DFT results

| Crystal | Space group | Functional | Result |
|---|---|---|---|
| Ga2Hf2MoV | No. 115 | r2SCAN | volume of the unit cell 101.8 Å³; number of atoms in the cell 6 |
| AlNi2Sc2Si | No. 26 | r2SCAN | volume of the unit cell (Z = 2) 183.4 Å³ |
| BeGeNa2O4 | No. 14 | r2SCAN | cell volume V (Z = 4) 363.8 Å³; volume per atom 11.37 Å³ |
| AgGeSr | No. 187 | r2SCAN | cell volume 74.55 Å³; number of formula units Z 1 |
| O4Sr | No. 10 | BEEF-vdW | cell volume (Z = 1) 81.07 Å³ |
| Ag7Pd | No. 25 | GFN1-xTB (tight binding) | volume of the conventional unit cell 148.3 Å³; number of formula units Z 1 |
| cubic TiS2 | Fd-3m | GFN1-xTB (tight binding) | cell volume V 901.2 Å³; number of atoms in the cell 48; volume per atom 18.77 Å³ |
| HfLuNbO6 | No. 2 | r2SCAN | unit cell volume 209.5 Å³; number of atoms in the cell 18 |
| MoTa4 | No. 12 | SOGGA | cell volume V 170.6 Å³; number of atoms in the cell 10; volume per atom 17.06 Å³ |
| KPt2 | No. 227 | r2SCAN | cell volume V 465.1 Å³; number of atoms in the cell 24 |
| Ga2Ni7O10 | No. 2 | r²SCAN+U | cell volume 181.1 Å³; number of atoms in the cell 19 |
| C3GeSi10 | No. 160 | MACE-MPA-0 (machine-learned potential) | volume of the unit cell (hexagonal axes, 42 atoms) 687.6 Å³; volume per atom 16.37 Å³ |